| compound | symmetry | method | remark | result |
|---|---|---|---|---|
| InBY4Sb6 | Cm | PBEsol | - | volume of the conventional unit cell 755.2 Å³; number of formula units Z 2; volume per atom 31.47 Å³ |
| tetragonal Ta4RhFe3 | P4/mmm, no. 123 | CHGNet 0.3.0 (machine-learned potential) | - | conventional cell volume 118.6 Å³; number of formula units Z 1 |
| MgMn2Fe3O8 | Cm | r2SCAN+U | - | unit cell volume 307.4 Å³; number of formula units Z 2 |
| cubic Mn3AlC | Pm-3m, no. 221 | r2SCAN | - | cell volume (Z = 1) 62.00 Å³ |
| tetragonal LaPtAlSi2 | I4mm, no. 107 | r2SCAN | - | unit cell volume 190.7 Å³; number of atoms in the cell 10 |
| orthorhombic Ir4CuNi3 | Pmm2, no. 25 | PBEsol | - | volume of the conventional unit cell (8 atoms) 100.4 Å³ |
| Nb5Ru | Cmmm | SG4 | - | unit cell volume 200.3 Å³; number of atoms in the cell 12; volume per atom 16.69 Å³ |
| tetragonal Cu2GaAlO4 | I-4, no. 82 | r2SCAN | - | unit-cell volume (16 atoms) 181.1 Å³ |
| trigonal Ca2SnCl6 | P-31m, no. 162 | r2SCAN+rVV10 | - | cell volume V 253.0 Å³; number of atoms in the cell 9 |
| monoclinic SnSi2O6 | C2, no. 5 | PBE+D3 | - | volume of the conventional unit cell (Z = 2) 246.4 Å³ |
| trigonal Hg5ZnS2Te4 | P3m1, no. 156 | r2SCAN | - | conventional cell volume 372.4 Å³; number of atoms in the cell 12 |
| Pb5CdSe6 | C2/m | PBEsol | - | conventional cell volume (24 atoms) 657.8 Å³; volume per atom 27.41 Å³ |
| cubic KTl2LuF6 | Fm-3m, no. 225 | HSE06 | - | conventional cell volume 812.0 Å³; number of formula units Z 4; volume per atom 20.30 Å³ |
| monoclinic AgHgBiS3 | Cc, no. 9 | r2SCAN | - | conventional cell volume (Z = 4) 574.8 Å³; volume per atom 23.95 Å³ |
| tetragonal Mo2RuNi | I4/mmm, no. 139 | PBEsol | - | cell volume (8 atoms) 108.2 Å³; volume per atom 13.53 Å³ |
| C14H11NO3S | P-1 | r2SCAN+rVV10 | - | unit cell volume 585.6 Å³; number of atoms in the cell 60 |
| orthorhombic CoPtGeSi | Pmc2_1, no. 26 | PBEsol | - | conventional cell volume (8 atoms) 110.5 Å³; volume per atom 13.81 Å³ |
| orthorhombic K2V2Br5Cl | Amm2, no. 38 | PET-OMat-S (machine-learned potential) | not the ground state | unit-cell volume 611.0 Å³; number of formula units Z 2 |
| rhombohedral InAlAsBi | R3m, no. 160 | PBE | - | unit cell volume (hexagonal axes, 12 atoms) 375.8 Å³; volume per atom 31.32 Å³ |
| orthorhombic ScIr4Zn3 | Cmmm, no. 65 | r2SCAN | - | unit cell volume 227.4 Å³; number of formula units Z 2 |
| rhombohedral Hf3PtS7Te | R3m, no. 160 | Hartree-Fock | - | unit-cell volume (hexagonal axes) 913.1 Å³; number of formula units Z 3 |
| orthorhombic Mg3Zn9Al2 | Immm, no. 71 | r2SCAN | - | cell volume (28 atoms) 462.0 Å³; volume per atom 16.50 Å³ |
| monoclinic CrRuO5 | P2_1, no. 4 | r2SCAN+rVV10 | - | unit cell volume (28 atoms) 293.4 Å³; volume per atom 10.48 Å³ |
| Ni4SiPd3 | Pm | PBEsol | - | unit cell volume (8 atoms) 97.03 Å³; volume per atom 12.13 Å³ |